formula  space group  method  L* value  a* value  yellowness (b*)  CIELAB chroma C*
YAuAl  P-62m  DFT-r2SCAN  77  1  5  5
UNiRuPt  Pmmm  DFT-r2SCAN  79  3  -1  3
Mg₆NiAg₂  P-62m  DFT-r2SCAN  89  -1  -3  3
NiPd₂Pt  P4/mmm  DFT-r2SCAN  89  -1  5  6
IrSe2  C2/m  DFT-r2SCAN  73  -2  -3  4
Ni₈GeSi₂  Immm  DFT-r2SCAN  82  0.00  12  12
Ca₂CuAu  P2₁/m  DFT-r2SCAN  80  -4  3  5
Zr₃Ir₂PtAl₃  P-62m  DFT-r2SCAN  80  -2  5  6